C14H10Br2CuN4 in No. 14 by r2SCAN+rVV10 shifted to the HSE06 gap → refractive index n at 19° from [100] (λ = 589 nm) 1.81, refractive index at 589 nm at 15° to the c axis 2.11, index of refraction along b at a wavelength of 589 nm 2.17
ScTaP in No. 62 by r2SCAN → bulk elastic modulus 158 GPa
Zn2FeNpO6 in No. 2 by r2SCAN+U shifted to the HSE06 gap → n(0) 2.19, high-frequency dielectric constant ε_∞ 4.81, optical constant n at 589 nm 2.28, birefringence Δn at long wavelengths 0.118, Δn(589 nm) 0.142, photon energy at which the direct absorption coefficient reaches 1 μm⁻¹ 3.23 eV
C11H17NO2 in No. 4 by r2SCAN+rVV10 → G-modulus 8.7 GPa, Young's modulus 22.1 GPa, ν 0.27, D_calc 1.29 g/cc, B 15.1 GPa, universal anisotropy 1.4
BaAsF in Cmcm, +2% biaxial strain in the (001) plane by PBEsol → strain energy 5.640 meV per atom, mean biaxial stress (tension positive) 1.896 GPa
YRu2Ga2B in No. 123 by r2SCAN → ρλ along the worst axis 26.2 ×10⁻¹⁶ Ω m²
BaV2As2 in I4/mmm by r2SCAN → average partial charge on barium by Bader partitioning 1.32 e, average partial charge on vanadium by Bader partitioning 0.91 e, average partial charge on arsenic by Bader partitioning -1.58 e
antifluorite K2PtCl6 in Fm-3m by r2SCAN and r2SCAN+rVV10 (remark: has imaginary modes) → maximum polar LO phonon wavenumber 349 cm⁻¹
Li4Ba6Mg2NF17 in Cmmm by HSE06 → calculated band gap in the presence of spin-orbit coupling 2.96 eV
YWN2 in No. 62 by r2SCAN → magnetic moment per atom 0.00 Bohr magnetons per atom
Fm-3m PbSe(100) on a F-43m BP(110) substrate by r2SCAN+rVV10 → work of separation 0.64 J/m^2, d_min (film–substrate) 2.07 Å, interface dipole barrier -1.18 eV
Ca2Ti3O8 in No. 12 by r2SCAN → bulk/shear modulus ratio 2.43, longitudinal sound velocity v_L 7.72 km s⁻¹, v_t 3.98 km s⁻¹, v_m 4.45 km s⁻¹, Debye temperature 575 K, minimum lattice thermal conductivity 1.6 W/(m·K)
MnIn2F8 in No. 12, temp. 300 K by r2SCAN+U → phonon thermal conductivity along the a axis 3.2 W/(m·K), lattice contribution to the b-axis thermal conductivity 2.5 W/(m·K), lattice thermal conductivity along [001] 2.0 W/(m·K)
InGaAl4As6 in No. 156 by r2SCAN → frequency of the lowest Γ-point optical mode (negative values denote imaginary frequencies) 37.00 cm⁻¹, Tr(κ_L)/3 at 300 K 26.93 W/(m·K), κ_lat ⊥ c at 300 K 33.86 W/(m·K), average lattice thermal conductivity of the isotopically pure crystal at 300 K 27.14 W/(m·K)
InAl2Ga2N3As2 in No. 8 by r2SCAN → enthalpy of formation -0.53 eV per atom
TlHgPuBr6 in No. 163 by r2SCAN+U → calculated electronic band gap 1.91 eV
NdYbS3 in No. 63, (001) facet, top layer NdS, then S by r2SCAN → work function φ 4.61 eV
Au4CuSi in No. 123 by r2SCAN+SOC → volume per atom 17.5 Å³ per atom
Zr2Rh2Al in No. 71 by r2SCAN → ρλ along the worst axis 20.0 ×10⁻¹⁶ Ω m²
molybdenite (MoS2) in No. 194, pair made of F substituting for S and Re substituting for Mo by HSE06 (remark: shallow levels aren't counted) → upper limit of the stable charge-state range 1 e, most negative thermodynamically stable charge state -1 e
ordered InSe0.75S0.25 in No. 10, two-dimensional crystal, 2 ML by HSE06+D3 → conduction-band effective mass 0.19 m0
PdPtNi6 in No. 187, opposite spins on successive (0001) layers by r2SCAN (remark: doubtful: it includes the strain energy of another functional's geometry) → relative energy E_rel (FM-initialized state taken as zero) 87.68 meV per Ni atom
Y3As2Te in No. 164 by r2SCAN+rVV10 → reflectivity at 450 nm 33 %, reflectivity at 550 nm 27 %, reflectivity at 633 nm 26 %, reflectivity at 650 nm 25 %
Ba2LaSnS5 in No. 36 by HSE06+SOC → c-axis electrical conductivity per relaxation time σ/τ of the undoped material at 300 K 2.0 ×10¹⁸ per Ω m s, c-axis electrical conductivity per relaxation time σ/τ of the undoped material at 600 K 2.0 ×10¹⁸ per Ω m s, c-axis electrical conductivity per relaxation time σ/τ of the undoped material at 900 K 2.1 ×10¹⁸ per Ω m s
MgAu6In in No. 38 by r2SCAN (remark: metallic, and in good metals electrons carry most of the heat) → bulk/shear modulus ratio 5.98, longitudinal sound velocity v_L 3.20 km s⁻¹, v_t 1.18 km s⁻¹, v_m 1.34 km s⁻¹, Debye temperature 153 K, minimum lattice thermal conductivity 0.45 W/(m·K)
SrCaCuO3 in C2/m by r2SCAN → mean-field critical temperature 476 K, Weiss temperature θ_W -360 K, magnon band width 479 meV, maximum magnon velocity 280 km s⁻¹
AgAsOS in P21 by HSE06 → calculated electronic band gap 2.81 eV
FePd14Al in No. 123 by r2SCAN → free-carrier plasma frequency 4.67 eV, r.m.s. Fermi speed 3.52 ×10⁵ m/s, λ × ρ_0 9.93 ×10⁻¹⁶ Ω m², minimum unscreened plasma frequency 4.29 eV, largest principal plasma frequency 4.85 eV, ρ × λ (best axis) 9.51 ×10⁻¹⁶ Ω m²
AgAs2 in No. 14 by r2SCAN → bandgap pressure coefficient α_P 8.1 meV/GPa, calculated band gap volume deformation potential -0.45 eV, calculated slope of the minimum direct gap vs. ln(V/V_0) 0.60 eV, B 55.5 GPa
CsAcMnS4 in No. 11 by r2SCAN+rVV10 → nearest-neighbour bond length d(Mn–S) 2.17 Å, nearest-neighbour bond length d(Ac–S) 2.94 Å, nearest-neighbour bond length d(Cs–S) 3.47 Å
Sc2TiAl in No. 156 by r2SCAN → enthalpy of formation -0.26 eV per atom
Ca12MgZn6 in No. 204 by r2SCAN → principal component of the electric field gradient at the calcium site 1.29 ×10²¹ V/m², Ca quadrupolar asymmetry parameter η_Q 0.48, magnitude of C_Q(Ca) 1.27 MHz, highest Ca NQR frequency 0.266 MHz, principal component of the electric field gradient at the magnesium site 0.00 ×10²¹ V/m², principal component of the electric field gradient at the zinc site 2.85 ×10²¹ V/m²